According to DFT (r2SCAN), In3O4 (P-1) has a unit cell volume of 861.8 Å³, a number of atoms in the cell of 63 and a volume per atom of 13.68 Å³.

At the DFT (r2SCAN) level, BaRh2In5 (Immm) shows a unit cell volume (16 atoms) of 386.9 Å³.

According to GFN1-xTB (tight binding), ordered CoNiGe₀.₅Si₁.₅ (Pm, No. 6) has a unit cell volume (8 atoms) of 102.6 Å³.

According to rSCAN, SnZrPb₂O₆ (Fm3̄m, No. 225) has a unit cell volume (Z = 4) of 557.3 Å³.

According to DFT (r2SCAN), Cs₄Sb₂S₅ (C2, No. 5) has a unit cell volume of 878.7 Å³, a number of atoms in the cell of 22 and a volume per atom of 39.94 Å³.

At the DFT (r2SCAN) level, ScMgZnAl (Pmmm) shows a unit cell volume (Z = 1) of 73.52 Å³.

At the DFT-PBEsol level, HgCd₂SeTe₂ (I4̄m2, No. 119) shows a unit cell volume of 387.5 Å³, a number of atoms in the cell of 12 and a volume per atom of 32.29 Å³.

At the SevenNet-0 (machine-learned potential) level, InNiLi₂ (F4̄3m, No. 216) shows a unit cell volume of 243.3 Å³ and a number of formula units Z of 4.